Simulation summary

When Mg₂NiBeSi₂ (magnesium nickel beryllium silicide) (Pmn2₁, #31) is calculated with r²SCAN, the calculated energy gap is 0.00 eV.